First-principles data

| crystal | symmetry | theory | DOS at the Fermi level [per eV per atom] |
|---|---|---|---|
| BaIn2Bi | P4/mmm | r2SCAN+rVV10 | 0.48 |
| MnRhPdPt | Pmmm, orthorhombic | r²SCAN | 0.84 |
| YRh2P | Cmcm, orthorhombic | r²SCAN | 0.40 |
| EuNiAl4Si2 | P4/mmm | r²SCAN | 0.25 |
| YMg9Au3 | C2/m, monoclinic | r²SCAN | 0.47 |
| Y2Ir3Pd2B4 | Fmmm, orthorhombic | r²SCAN | 0.42 |
| PbCeCuSe4 | P21/m, monoclinic | r²SCAN | 0.48 |
| Ni7Ga2Ge2 | P-6m2, hexagonal | r²SCAN | 0.39 |
| BaPtSn4 | Cmcm, orthorhombic | r²SCAN | 0.46 |
| LaAu3Si | I4mm, tetragonal | r²SCAN | 0.49 |
| Y2Ti2O5Te2 | I4/mmm | r2SCAN+rVV10 | 0.17 |
| TiNi5P | P4/mmm | r²SCAN | 0.49 |
| In3S4 | Fd-3m, cubic | r²SCAN | 0.32 |
| Ti11Co4Pd9 | Cmmm, orthorhombic | r²SCAN | 0.72 |
| Cu3MnO6 | Cmmm, orthorhombic | r2SCAN+U | 0.19 |
| TiV2PdN | P4/mmm, tetragonal | r²SCAN | 0.39 |